DFT results

crystal & space group & case & theory & result \\
\hline
AsAu$_{14}$Sn & Amm2 & 119Sn nuclear gamma resonance (NGR) spectrum & DFT (r2SCAN) & isomer shift at Sn nuclei (CaSnO$_{3}$ or SnO$_{2}$ standard) 2.22 mm/s; Sn quadrupole splitting 0.16 mm/s; V$_{zz}$ at the Sn nucleus -1.88 ×10²¹ V/m²; quadrupole asymmetry parameter for tin 0.53 \\
FeRhV$_{2}$ & Pmma & - & DFT (r2SCAN) & magnetization M 0.0 μB per atom \\